Calculated properties

hybrid DFT (HSE06) run on CsCaInO3 [Cmcm] finished: calculated direct band gap = 3.67 eV, bandgap calculated with spin–orbit coupling (SOC) = 3.62 eV
hybrid DFT (HSE06) run on Rb₂TlPuO₆ [I4/mmm] finished: calculated direct band gap = 2.86 eV
r2SCANh run on AuTeI [P21/c] finished: calculated direct band gap = 1.63 eV [lab value: optical gap 0.9 eV (approximate value, spectral reflectance)]
hybrid DFT (HSE06) run on maricite NaFePO₄ finished: calculated direct band gap = 4.07 eV
hybrid DFT (HSE06) run on Na₂CdSnBr₆ [R3] finished: calculated direct band gap = 3.39 eV, bandgap calculated with spin–orbit coupling (SOC) = 3.02 eV, calculated spin-orbit-corrected direct band-gap energy = 3.35 eV
HSE06 with spin-orbit coupling run on erlichmanite (OsS₂), based on the r2SCAN crystal structure finished: calculated direct band gap = 0.75 eV
hybrid DFT (HSE06) run on Ba₂YBiO₆ [R3̄] finished: calculated direct band gap = 3.89 eV
hybrid DFT (HSE06) run on In₂Po₅ [C2/m] finished: calculated direct band gap = 0.94 eV, bandgap calculated with spin–orbit coupling (SOC) = 0.00 eV